Simulation summary

Fe in an interstitial position (Fe_i) in HgGa4Sb4Te (space group R3m) was studied in the study of a defect (r²SCAN, against HSE06's band edges), where its energy of formation of the defect with the Fermi energy at the gap centre, in the growth limit that favours it equals 1.59 eV and its formation energy of the interstitial with the Fermi level at midgap, referenced to the pure element equals 1.59 eV.
Cu in an interstitial position (Cu_i) in chalcopyrite CdGeAs2 (space group I-42d) was studied in the study of a defect (r²SCAN, against HSE06's band edges), where its energy of formation of the defect with the Fermi energy at the gap centre, in the growth limit that favours it equals 0.95 eV and its formation energy of the interstitial with the Fermi level at midgap, referenced to the pure element equals 0.95 eV.